First-principles data

crystal  symmetry  case  method  average volume per atom [A^3/atom]
In3B3N4P2  No. 38  under 15 GPa pressure  r2SCAN+D3(BJ)  12.3
AgBi3O4Cl2  No. 38  -  r2SCAN meta-GGA  18.4
TiPtNiHg  No. 119  -  WC  14.9
SrRuPb2O6  No. 14  -  SevenNet-l3i5 (machine-learned potential)  15.4
LuAg2GaS4  No. 82  -  MACE-MPA-0 (machine-learned potential)  24.3
TiSnPtS6  R3  at 2 GPa  r2SCAN+D3(BJ)+SOC  19.7
Mg2CdS2Se  No. 36  -  PET-MAD-S 1.6 (machine-learned potential)  24.6
K2BaThO4  No. 10  -  r2SCAN meta-GGA  19.6